* GaAlN₂ (space group R3m): rev-vdW-DF2 unit cell volume (hexagonal axes, 12 atoms) 132.8 Å³, volume per atom 11.07 Å³
* W (space group Im3̄m): spline MEAM (force field) unit cell volume 32.41 Å³, number of atoms in the cell 2
* Fe₂RuZn₃ (space group P4/mmm): HSE (remark: doubtful: the cell isn't fully relaxed) unit cell volume 82.45 Å³, number of atoms in the cell 6
* Rh₂Co₃Ni (space group C2/m): SevenNet-l3i5 (machine-learned potential) unit cell volume 146.2 Å³, number of formula units Z 2, volume per atom 12.18 Å³